According to PBE, cubic Co1 Fe1 Ge1 V1 (space group F-43m) has a unit cell volume of 189.6 Å³ and a number of atoms in the cell of 16. At the PBEsol level, rhombohedral Cd1 Ge8 Mg3 (space group R-3m) shows a cell volume (hexagonal axes, 36 atoms) of 758.6 Å³. According to PBEsol, tetragonal Ag1 Cu2 Se4 V1 (space group P-42m) has a volume of the conventional unit cell of 183.1 Å³, a number of formula units Z of 1 and a volume per atom of 22.89 Å³. At the PBEsol level, rhombohedral Cd1 Te2 Zn1 (space group R3m) shows a volume of the conventional unit cell (hexagonal axes, 12 atoms) of 369.0 Å³. According to r2SCAN, tetragonal Ag1 Au4 (space group I4/m) has a cell volume V (Z = 2) of 174.8 Å³. At the MACE-MPA-0 (machine-learned potential) level, Sc3PdNi2 (space group P4/mmm) shows a conventional cell volume of 100.0 Å³, a number of formula units Z of 1 and a volume per atom of 16.67 Å³. At the r2SCAN level, monoclinic Mg1 Ni1 Y3 (space group P21/m) shows a cell volume of 267.9 Å³ and a number of formula units Z of 2. According to PBE, LiCa2Ga (space group Fm-3m) has a cell volume V (16 atoms) of 421.4 Å³. At the r2SCAN level, tetragonal Ba1 Ca2 O1 Sn1 (space group P4/mmm) shows a unit cell volume (Z = 1) of 131.3 Å³. According to r2SCAN, cubic Li1 Mg1 Pd1 Sn1 (space group F-43m) has a volume of the unit cell of 270.6 Å³ and a number of formula units Z of 4. According to CHGNet 0.3.0 (machine-learned potential), CdSnO2 (space group P4/mmm) has a volume of the unit cell (Z = 1) of 61.14 Å³. At the r2SCAN level, Sr2RuSnO6 (space group P4/mmm) shows a unit cell volume of 128.8 Å³ and a number of atoms in the cell of 10. According to PBEsol, tetragonal Al3 La2 Pd4 Si1 (space group P-4m2) has a conventional cell volume of 188.9 Å³ and a number of atoms in the cell of 10. According to PBE, hexagonal Eu1 La3 Sb2 Te3 (space group P63/mcm) has a cell volume (18 atoms) of 554.6 Å³ and a volume per atom of 30.81 Å³. At the LDA level, trigonal C2 Ge2 Nb3 Ti1 (space group P3m1) shows a cell volume V (8 atoms) of 107.7 Å³ and a volume per atom of 13.46 Å³. At the HSE06 level, triclinic K1 Mo2 O4 (space group P-1) shows a volume of the conventional unit cell of 192.4 Å³ and a number of formula units Z of 2.